We ran DFT-r2SCAN on triclinic rubidium niobate and found that its E(VB) − E(VB−1) is 0.09 eV. When C13H6F5NO2 (space group P-1) is calculated with r2SCAN+rVV10, the E(VB) − E(VB−1) is 0.00 eV. When CuAsO4 (space group I-4) is calculated with DFT-r2SCAN, the E(VB) − E(VB−1) is 0.00 eV. We ran r2SCAN+rVV10 on MgTe2F10 (space group Ibam) and found that its E(VB) − E(VB−1) is 0.00 eV. We ran r2SCAN+rVV10 on Ga2AlSb3 (gallium aluminum antimonide) (space group I-4m2) and found that its E(VB) − E(VB−1) is 0.00 eV. We ran DFT-r2SCAN on Li4Al3Ge3O12Br sodalite and found that its E(VB) − E(VB−1) is 0.00 eV. When ordered NaMg0.5Zn0.5Sb (space group Ibam) is calculated with r2SCAN+rVV10, the E(VB) − E(VB−1) is 0.00 eV. We ran DFT-r2SCAN on Zn4B2S6O25 (space group P-3) and found that its E(VB) − E(VB−1) is 0.00 eV.